DFT results

Formula & Space group & Method & Result & lab value \\
\hline
Na4SiO4 & P-1 & r²SCANh & calculated least direct gap 4.94 eV; density 2.71 g/cm³; energy above competing phases -72 meV/atom & density 2.65 g/cm³ \\
CdSbP & C2 & GW (G₀W₀@r²SCAN) & calculated least direct gap 1.20 eV; quasiparticle weight at valence top 0.77; quasiparticle weight at conduction bottom 0.78; calculated band gap with spin-orbit coupling 0.67 eV; calculated least direct gap with spin-orbit coupling 1.13 eV & - \\
sodium technetium oxide Na$_4$TcO$_5$ & P$\bar{1}$, no. 2 & HSE06 hybrid DFT & calculated least direct gap 1.88 eV & - \\
CoGeF$_6$ & R$\bar{3}$, no. 148 & HSE06 hybrid DFT & calculated least direct gap 5.23 eV & - \\
silver gold scandium oxide AgAuSc$_2$O$_4$ & P$\bar{6}$m2, no. 187 & HSE06 hybrid DFT & calculated least direct gap 3.03 eV; calculated band gap with spin-orbit coupling 2.45 eV & - \\
BaB$_2$S$_6$ & Cmce, no. 64 & GW (G₀W₀@r²SCAN) & calculated least direct gap 4.34 eV; quasiparticle weight at valence top 0.78; quasiparticle weight at conduction bottom 0.79; calculated band gap with spin-orbit coupling 4.27 eV; calculated least direct gap with spin-orbit coupling 4.34 eV & - \\
Ag$_2$HgSiS$_4$ & Pmn2$_1$, no. 31 & r2SCAN meta-GGA & calculated least direct gap 0.94 eV; calculated band gap with spin-orbit coupling 0.93 eV & - \\
C$_4$H$_{14}$Cl$_2$N$_2$O$_6$Zn & C2/c, no. 15 & HSE06 hybrid DFT & calculated least direct gap 6.21 eV; calculated band gap with spin-orbit coupling 6.15 eV & - \\
C6H10N4O8S2Zn & P-1 & HSE06 hybrid DFT & calculated least direct gap 6.22 eV; calculated band gap with spin-orbit coupling 6.19 eV & - \\
UTl$_2$I$_4$Br$_2$ & C2/m & HSE06 hybrid DFT & calculated least direct gap 2.52 eV & - \\
cesium yttrium scandium selenide Cs$_3$Y$_2$ScSe$_6$ & C2/m, no. 12 & HSE06 hybrid DFT & calculated least direct gap 2.97 eV; calculated band gap with spin-orbit coupling 2.32 eV; calculated least direct gap with spin-orbit coupling 2.93 eV & - \\
barium calcium platinum oxide Ba$_3$CaPt$_2$O$_9$ & C2/c, no. 15 & HSE06 hybrid DFT & calculated least direct gap 0.67 eV & - \\